First-principles data

With hybrid DFT (HSE06), we obtain for PbCl6F2 [P-1] a calculated band gap of 1.88 eV. With DFT (r2SCAN), we obtain for Sc2InSe4 [Cmcm] a calculated band gap of 0.00 eV. With CAM-B3LYP, we obtain for LiGaSe2 [Pna21] (at the r²SCAN equilibrium geometry) a calculated band gap of 5.75 eV. Experimentally, it has a band gap of 3.34 eV (single crystal, 298 K). Calculations on HfCuAg2 [P4mm] with DFT (r2SCAN) yield a calculated band gap of 0.00 eV. With DFT (r2SCAN), we obtain for Ta5Ge [Cmmm] (keeping the Ta5Sn lattice) a calculated band gap of 0.00 eV. With hybrid DFT (HSE06), we obtain for a chemically disordered alloy of Gd2Si0.25Ge0.75O5 [P21/c] a calculated band gap of 5.81 eV. Calculations on GaSn2Bi [P4/mmm] with hybrid DFT (HSE06) yield a calculated band gap of 0.00 eV. Calculations on ordered K0.8Na0.2H [R-3m] with DFT (r2SCAN) yield a calculated band gap of 3.86 eV. Calculations on La2Pa2Se7 [Imm2] with hybrid DFT (HSE06) yield a calculated band gap of 0.64 eV. Calculations on La2RuRh3Sb4 [P-4m2] with DFT (r2SCAN) yield a calculated band gap of 0.00 eV. With hybrid DFT (HSE06), we obtain for CuGaSnS4 [Imma] a calculated band gap of 1.46 eV. Calculations on InSnSbSe [R3m] with hybrid DFT (HSE06) yield a calculated band gap of 0.00 eV. With hybrid DFT (HSE06), we obtain for CuAu-I ordered InGaAs2 [P-4m2] a calculated band gap of 0.71 eV. In experiments on Ga0.5In0.5As (alloy, F-43m), the band gap is 0.72 eV (polycrystal, 300 K, direct, n = 5e16 to 2.5e18 cm-3, photoconductivity). With r2SCAN+rVV10, we obtain for AuH4WNS4 [I-4] (keeping the AgH4WNS4 lattice) a calculated band gap of 1.58 eV. With hybrid DFT (HSE06), we obtain for δ′-SrSiO3 a calculated band gap of 6.51 eV. With hybrid DFT (HSE06), we obtain for Sc4NIBr4 [C2/m] a calculated band gap of 0.00 eV. Calculations on Rb2Tl3InBr6 [C2/m] with hybrid DFT (HSE06) yield a calculated band gap of 2.94 eV. With hybrid DFT (HSE06), we obtain for a random alloy of Ag0.5Cu1.5CdSiS4 [Pmn21] a calculated band gap of 2.26 eV. With hybrid DFT (HSE06), we obtain for C22H14Br2F4N6O2Zn [C2] a calculated band gap of 3.32 eV. With r2SCAN+rVV10, we obtain for TaPt2Ni [I4/mmm] a calculated band gap of 0.00 eV. Calculations on C23H25NO4 [P-1] (under 1 GPa pressure) with SCC-DFTB+LJ (tight binding) yield a calculated band gap of 2.21 eV. With hybrid DFT (HSE06), we obtain for CsSmSe4 [P4/nbm] (remark: 4f levels left out) a calculated band gap of 1.31 eV. Calculations on IrPtGe2Si2 [R-3m] with DFT (r2SCAN) yield a calculated band gap of 0.00 eV. With HSE06+D3(BJ), we obtain for C8H6N2O2Se4 [P-1] a calculated band gap of 1.32 eV.